DFT-HSE06 gives C6H12N2NiO6 (space group P2_1) a maximum absolute site-projected moment within Ni spheres of 1.67 Bohr magnetons.

DFT-HSE06 gives RbBa(CO3)2 (space group C2/c) a maximum absolute site-projected moment within O spheres of 0.12 Bohr magnetons.

DFT-HSE06 predicts that Bi2IrO6 (space group P4_2/mnm) has a maximum absolute site-projected moment within Ir spheres of 0.78 Bohr magnetons and a maximum absolute site-projected moment within O spheres of 0.20 Bohr magnetons.

DFT-HSE06 gives RbLiVCl6 (space group P312) a maximum absolute site-projected moment within V spheres of 0.96 Bohr magnetons.

DFT-HSE06 predicts that Ac4CuO7 (space group C2/m) has a maximum absolute site-projected moment within Cu spheres of 0.62 Bohr magnetons.

DFT-HSE06 predicts that Ra2CoB6O12 (space group R-3) has a maximum absolute site-projected moment within Co spheres of 2.69 Bohr magnetons.

DFT-HSE06 gives Cs2PbCoBr6 (space group C2/m) a maximum absolute site-projected moment within Co spheres of 2.70 Bohr magnetons.

DFT-HSE06 predicts that SrNiTiS3 (space group P2_1/m) has a maximum absolute site-projected moment within Ni spheres of 0.84 Bohr magnetons and a maximum absolute site-projected moment within Ti spheres of 0.67 Bohr magnetons.